DFT results

Task: estimate the r2SCAN meta-GGA result for La1 Se3 Ti1 (No. 62).
Answer: E_f -1.84 eV per atom

Q: What does r²SCAN+rVV10 give for Br6 Ca1 Li1 Y1 (No. 163)?
A: The E_f is -2.09 eV per atom.

Q: What does r2SCAN meta-GGA give for Pd4Pt3Zn2 (C2/m)?
A: The ⟨V_Bader⟩(Pd) is 14.8 Å3, the ⟨V_Bader⟩(Pt) is 17.3 Å3 and the ⟨V_Bader⟩(Zn) is 10.4 Å3.

Task: estimate the r²SCAN+rVV10 result for hafnium tritelluride (HfTe3) (No. 11).
Answer: plasma frequency 3.61 eV, rms Fermi velocity ⟨v_F²⟩^(1/2) 6.90 ×10⁵ m/s, ρ·λ 30.0 ×10⁻¹⁶ Ω m², min. plasma freq. 0.79 eV, highest plasma frequency ω_p in any direction 5.77 eV and ρλ along the most favorable axis 13.7 ×10⁻¹⁶ Ω m²

Task: estimate the r2SCAN meta-GGA result for Al3 Ga1 Ru4 (No. 47).
Answer: N_4d(E_F) of Ru in states/(eV·Ru atom) 1.36, N_4s(E_F) of Ga in states/(eV·Ga atom) 0.009, N_4p(E_F) of Ga in states/(eV·Ga atom) 0.14 and N_3p(E_F) of Al in states/(eV·Al atom) 0.15

Q: What does r2SCAN meta-GGA give for Ca1 Cu1 N1 (No. 123)?
A: The density of electronic states at ε_F is 0.15 per eV per atom.

Q: What does HSE06 hybrid DFT give for B4 O8 Th1 (No. 62)?
A: The E_f is -2.86 eV per atom.

Q: What does r²SCAN+U+rVV10 and HSE06 give for Mn1 S6 Ti2 (No. 164)?
A: The low-frequency dielectric constant is 42.7.

Q: What does r²SCAN+rVV10 give for LiTlSrBr4 (P21/m)?
A: The calculated minimum direct band gap with spin-orbit coupling is 4.25 eV.

Q: What does r2SCAN meta-GGA give for Ga2 La1 Ni1 (No. 65)?
A: The V_zz at the La nucleus is 4.22 ×10²¹ V/m², the La-site field-gradient asymmetry parameter is 0.16, the abs(C_Q) for La is 21.0 MHz, the highest pure quadrupole resonance frequency of lanthanum is 4.50 MHz, the V_zz at the Ni nucleus is -3.35 ×10²¹ V/m² and the Ni-site field-gradient asymmetry parameter is 0.19.

Q: What does HSE06 hybrid DFT give for Br8 Ce2 Pb1 (No. 12)?
A: The calculated direct band gap is 3.79 eV.

Q: What does r2SCAN meta-GGA give for CdGeO3 ilmenite (R-3)?
A: The highest polar LO phonon frequency is 688 cm⁻¹.

Task: estimate the r²SCAN+rVV10 result for Li2PbThBr8 (P-1).
Answer: distance to the convex hull 58 meV/atom, cohesive energy per atom 3.65 eV per atom, crystal density 4.68 g cm⁻³ and energy of formation including the spin-orbit interaction -1.582 eV per atom

Task: estimate the r²SCAN with HSE06 band edges result for the point defect Ni_Na in cubic sodium sulfide.
Answer: number of unpaired spins in charge state +2 3, number of unpaired spins in charge state +1 2, number of unpaired spins in charge state 0 1 and number of unpaired spins in charge state -1 0.00

Q: What does HSE06+SOC give for electron carriers in scotlandite (lead sulfite)?
A: The Seebeck coefficient at 900 K and a carrier concentration of 1e+18 cm⁻³ is -752 μV/K, the Seebeck coefficient at 900 K and a carrier concentration of 1e+19 cm⁻³ is -554 μV/K, the Seebeck coefficient at 900 K and a carrier concentration of 1e+20 cm⁻³ is -358 μV/K and the Seebeck coefficient at 900 K and a carrier concentration of 1e+21 cm⁻³ is -177 μV/K.

Task: estimate the HISS result for the (010) surface of RbH2OF (Pnma) (6.2 Å film).
Answer: surface ionization energy 8.56 eV